FePd12Ag3 in P4/mmm; r2SCAN; 3d-projected electron count per Fe site in the occupied bands 6.3; Fe 3d-band center vs. EF (occupied states) -4.08 eV; 4d-projected electron count per Pd site in the occupied bands 9.3; Pd 4d-band center vs. EF (occupied states) -2.45 eV; 4d-projected electron count per Ag site in the occupied bands 9.8; Ag 4d-band center vs. EF (occupied states) -4.30 eV
AlTeS2 in R-3m; r2SCAN; Al 3p projected DOS at the Fermi level (states/eV per Al atom) 0.017; Te 5s projected DOS at the Fermi level (states/eV per Te atom) 0.006; Te 5p projected DOS at the Fermi level (states/eV per Te atom) 0.98; S 3p projected DOS at the Fermi level (states/eV per S atom) 0.027